Computed values

FeV3O8 in Cm
functional: r2SCAN+U
E above hull: 25 meV per atom
volumetric mass density: 4.04 g/cm^3

HgS in Pm-3n
functional: r2SCAN + SOC
valence-band Δ_SO: 0.027 eV
valence-band spin-splitting energy: 0.00 meV
valence-band spin-splitting coefficient α: 0.00 eV Å
energy separation of the spin-split conduction bands: 0.00 meV
conduction band spin splitting parameter α_c: 0.00 eV Å

Li2CuO2 in Immm, at 600 K
functional: r2SCAN meta-GGA
a-axis lattice thermal conductivity of a single 100 nm grain: 13 W m⁻¹ K⁻¹
κ_L ∥ b (within one 100 nm grain): 5.2 W m⁻¹ K⁻¹
c-axis lattice thermal conductivity of a single 100 nm grain: 5.9 W m⁻¹ K⁻¹

DyPm3O6 in R-3, no. 148
functional: r2SCAN meta-GGA
remark: 4f levels left out
E above hull: 2 meV per atom
volumetric mass density: 7.06 g/cm^3

VNbAl2Te6 in P-1, no. 2
functional: r2SCAN+rVV10
V/N: 29.8 Å3/atom

PdMgYb in Pnma, no. 62
functional: r2SCAN meta-GGA
ρ × λ (worst axis): 21.6 ×10⁻¹⁶ Ω m²

In3Pt4Mg in I4/mmm, no. 139
functional: r2SCAN meta-GGA
calculated fundamental gap including spin–orbit effects: 0.00 eV

CuCaSrF6 in P-31c, no. 163
functional: r2SCAN meta-GGA
m_e* along c: 39 mₑ

Ti3Ba4O10 in Fmm2, no. 42
functional: r2SCAN meta-GGA
C44: 62.6 GPa
C55: 25.2 GPa
C66: 63.6 GPa

Zn6AuIrBa2 in Fm-3m, no. 225
functional: r2SCAN meta-GGA
shear modulus: 28.5 GPa
modulus of elasticity: 75.0 GPa
ν: 0.31
volumetric mass density: 7.42 g/cm^3
bulk modulus B: 67.3 GPa
universal anisotropy index A^U: 7.5

InCuGeS4 in I-4, no. 82
functional: r2SCAN meta-GGA
lowest optical-branch frequency at the BZ center (negative for an imaginary mode): 84.14 1/cm
ε_∞ (isotropic average): 6.673
κ_l,avg (300 K): 7.606 W m⁻¹ K⁻¹
κ_L perpendicular to c at 300 K: 6.527 W m⁻¹ K⁻¹
c-axis lattice thermal conductivity at 300 K: 9.765 W m⁻¹ K⁻¹
average lattice thermal conductivity of the isotopically pure crystal at 300 K: 7.695 W m⁻¹ K⁻¹

pyrite-type zinc disulfide
functional: r2SCAN meta-GGA
C11: 117 GPa
C12: 62.5 GPa
C44: 53.4 GPa